Calculated properties

C1 Ge1 Si2 (P-4m2, tetragonal) by DFT-PBEsol (remark: doubtful: the cell and its end members may not have kept one structure) → excess enthalpy over a mechanical mixture of F-43m SiC and F-43m SiGe 406.1 meV per atom